Calculated properties

Formula  Symmetry  Functional  Modulus of elasticity in shear [GPa]  Modulus of elasticity in tension [GPa]
Ti3W4C7  R-3m  r²SCAN  251  604